Calculated properties

| compound | space group | system | functional | result |
|---|---|---|---|---|
| cubic SrRu₄As₁₂ | Im-3, No. 204 | - | DFT (r2SCAN) | E_form -0.5 eV/atom |
| orthorhombic ScVO₄(001) slab | Cmcm, No. 63 | terminated by a half-occupied layer of Sc, with O beneath, from the bulk band edges | DFT (r2SCAN) | surface EA 3.5 eV |
| cubic MgRu₂Sb | Fm-3m, No. 225 | - | DFT (r2SCAN) | ρ(300 K) 4 micro-ohm cm |
| hexagonal Y₂Ru | P-62m, No. 189 | - | DFT (r2SCAN) | solar-weighted absorptance of an optically thick sample 42 %; visible light transmittance of a 10 nm film 17 %; hyperbolic bandwidth 0.00 eV; average interband dielectric loss factor ε″ over the 800–2500 nm band 43 |